DFT results

formula; space group; case; method; remark; result; experimental value
monoclinic CaMgLaWO6; #8; -; DFT-PBEsol; -; lowest zone-center optical phonon frequency (negative if imaginary) 80.99 cm-1; -
monoclinic Li3NiCo2O6; #12; -; r2SCAN+U; -; μ_0M_s 0.12 T; -
tetragonal V6Bi; #129; -; DFT (r2SCAN); -; "crystallographic density Dx 7.49 g/cm3; cohesive energy of the solid 4.30 eV per atom; density of states at the Fermi level 1.023 per eV per atom"; -
Na2Co(AsO4)(CO3); P21/m; -; r2SCAN+U; -; "density of states effective mass for electrons 3.2 m0; effective density of states for electrons at T = 300 K 1.4e+20 cm^-3; gap to the next-higher conduction band 0.17 eV; effective mass of holes 5.5 m0; mh* (DOS) 8.6 m0; effective valence band density of states (300 K) 6.3e+20 cm^-3"; -
rhombohedral Sc4S; #166; under 0.5 GPa; DFT (r2SCAN); without LO-TO splitting; highest-frequency Γ mode without LO–TO splitting 345 cm-1; -
monoclinic Ag2Au2Bi; #12; -; DFT (r2SCAN); -; "electric field gradient Vzz at Ag 1.21 ×10²¹ V/m²; electric field gradient Vzz at Bi -15.7 ×10²¹ V/m²; Bi-site field-gradient asymmetry parameter 0.18; Bi quadrupolar coupling magnitude 160 MHz; highest Bi NQR frequency 26.6 MHz"; -
monoclinic CdRuO4; #13; -; DFT (r2SCAN); -; bulk modulus 130 GPa; -
monoclinic RhZnGa; #12; -; DFT (r2SCAN); -; "unscreened free-electron (Drude) plasma energy 5.29 eV; lowest bare plasma energy over all polarisations 4.44 eV; lowest-energy plasmon 16.96 eV; plasmonic figure of merit −ε′/ε″ at 633 nm 0.01; fraction of incident sunlight absorbed by an opaque specimen 42 %; light transmittance τv of a 10 nm layer 30 %"; -
rhombohedral BaSrAsI; #160; -; hybrid DFT (HSE06); without LO-TO splitting; highest-frequency Γ mode without LO–TO splitting 146 cm-1; -
Rb2PdPt2S4; Fmmm; -; r2SCAN+rVV10 shifted to the HSE06 gap; -; "calculated absorption threshold measured from the band-gap energy 0.01 eV; E_onset (direct absorption, α = 10/μm) 2.87 eV; absorption coefficient at 589 nm from direct transitions 3.8 per μm; theoretical maximum power conversion efficiency of a 0.5 μm thick solar cell from direct absorption 25.8 %"; -
orthorhombic FeIr5Al6; #65; -; DFT (r2SCAN); -; "imaginary part of the interband dielectric function at 3 eV 12; imaginary part of the interband dielectric function at 5 eV 7.8"; -
CuAu-ordered Ga0.5Al0.5N; #115; n-type carriers; HSE06 + SOC; -; "S at carrier concentration 1e+18 cm⁻³ and T = 300 K -330 μV K⁻¹; S at carrier concentration 1e+19 cm⁻³ and T = 300 K -149 μV K⁻¹; S at carrier concentration 1e+20 cm⁻³ and T = 300 K -44 μV K⁻¹"; -
orthorhombic BaCu2GaAl2; #63; -; DFT (r2SCAN); -; DOS at EF 0.21 per eV per atom; -
scheelite-type europium(II) tungstate; -; -; PBE0; -; calculated minimum direct energy gap 2.96 eV; -
monoclinic Na2AcPuO6; #14; -; DFT (r2SCAN); -; "E_above_hull 28 meV per atom; cohesive energy of the solid 5.22 eV per atom; crystallographic density Dx 6.83 g/cm3; formation energy E_f calculated with spin–orbit coupling (SOC) -2.688 eV per atom"; -
guanajuatite (bismuth selenide); -; substitutional Sn impurity at the Bi site, 4c site (0.01, 0.25, 0.17), most favorable growth conditions for this defect; r2SCAN+rVV10 with HSE06 band edges; further charges may be stable; "defect formation energy at the valence band maximum (q = +1) 0.03 eV; defect formation energy at the valence band maximum (q = 0) 0.65 eV; defect formation energy at the valence band maximum (q = -1) 1.25 eV"; -
hexagonal MnCuGa; #189; -; DFT (r2SCAN); -; "Mn 3d electron count per atom (filled states) 5.6; occupied Mn 3d band center relative to the Fermi level -3.16 eV; Cu 3d electron count per atom (filled states) 9.7; occupied Cu 3d band center relative to the Fermi level -3.65 eV; Ga 4s electron count per atom (filled states) 1.3; occupied Ga 4s band center relative to the Fermi level -7.14 eV"; -
Sb3Te2S8; C2/m; -; r2SCAN+rVV10; -; ρλ product along the least favorable axis 834 ×10⁻¹⁶ Ω m²; -
Pnnm CrB4(100) on P21/c SrBiO3(011); -; -; r2SCAN+rVV10 with HSE06 band edges; this method failed a lab check: a barrier's change between two metals on one substrate; "n-type Schottky barrier 0.03 eV; p-type Schottky barrier 1.06 eV"; -
monoclinic Zr2CoP; #11; -; DFT (r2SCAN); -; "average Bader volume per Zr atom 14.5 Å³; average Bader volume per Co atom 17.6 Å³; average Bader volume per P atom 20.2 Å³"; -
orthorhombic Ba2SnBiSb; #59; -; r2SCAN+rVV10; -; crystallographic density Dx 6.55 g/cm3; -
monoclinic SrLaFeSnO6; #7; -; r2SCAN+U; -; "mean net atomic charge of Sr from Bader analysis 1.62 e; mean net atomic charge of La from Bader analysis 2.16 e; mean net atomic charge of Fe from Bader analysis 1.94 e; mean net atomic charge of Sn from Bader analysis 2.53 e; mean net atomic charge of O from Bader analysis -1.37 e"; -
cubic Ba2Pt; #225; -; DFT (r2SCAN); -; DOS at EF 0.57 per eV per atom; -
hexagonal VPtSi; #194; -; DFT (r2SCAN); -; magnitude of the V spin magnetic moment with spin-orbit coupling 2.00 Bohr magnetons; -
rhombohedral PtAu; #166; -; DFT-PBEsol; -; electron-phonon resistivity at 300 K 4 micro-ohm cm; Au0.5Pt0.5 (alloy): resistivity 43.5 μΩ cm (quenched single-phase solid solution, approximate maximum near 50% Au)
monoclinic Na2YPuS4; #10; -; hybrid DFT (HSE06); -; calculated energy band gap 2.0 eV; -
monoclinic Co5Ir2; #12; 193Ir Mössbauer spectroscopy; DFT (r2SCAN); -; isomeric shift of iridium referred to Ir metal 0.65 mm/s; -
monoclinic DyIBr; #11; -; HISS; -; total magnetic moment per atom 1.3 Bohr magnetons per atom; -
orthorhombic ZrFeP; #62; -; DFT (r2SCAN); -; "vibrational Helmholtz free energy at 50 K 42 meV per atom; vibrational Helmholtz free energy at 100 K 41 meV per atom; vibrational Helmholtz free energy at 200 K 28 meV per atom; vibrational Helmholtz free energy at 298 K 6 meV per atom; vibrational Helmholtz free energy at 600 K -103 meV per atom; vibrational Helmholtz free energy at 1000 K -306 meV per atom"; -
orthorhombic BaSrCu2O4; #38; calculated at 300 K; DFT (r2SCAN); -; "lattice thermal conductivity (kL) 3.6 W/m-K; isotopically pure κph 3.6 W/m-K; lattice thermal conductivity at a crystallite size of 100 nm 2.7 W/m-K; lattice thermal diffusivity αL 1.6 mm²/s; CV 2.30 MJ/(m³ K); heat-capacity-weighted relative anharmonic linewidth (% of phonon frequency) 3.3"; -
monoclinic C14H18BrF2NO3; #4; -; r2SCAN+rVV10; -; "Br quadrupolar coupling magnitude 576 MHz; highest Br NQR frequency 288 MHz"; -
rhombohedral ZrNbN2(10-14) surface; #166; -; DFT (r2SCAN); -; surface energy per unit area 1.4 J m-2; -